Computed values

Task: estimate the r2SCAN result for CaHOF [Pmn2$_1$].
Answer: unit cell volume 97.07 Å³ and number of formula units Z 2